tetragonal In₄BiSb₂Se in No. 121, (100) plane strained biaxially by +2%
functional: PBEsol
lowest optical phonon frequency at Γ (imaginary shown as negative): 30.22 cm-1

trigonal Mg₅HgO₆ in No. 164
functional: PBEsol
lowest optical phonon frequency at Γ (imaginary shown as negative): 21.21 cm-1
direction-averaged optical dielectric constant: 4.334
n∞ (orientational average): 2.082